Formula  Space group  System  Method  Electronic specific heat coefficient Cel/T [mJ/(mol K²)]
SrCa3Pd2Ni2As8  Cm  -  PBEsol+DMFT  14.32
NbSn  I4/mmm, No. 139  under uniaxial strain of -0.8% in the [001] direction  PBEsol+DMFT  4.256